Compound	Space group	Theory	λ with SOC
Sc2BiO2	No. 139	linear response in PBEsol, with spin-orbit coupling	0.47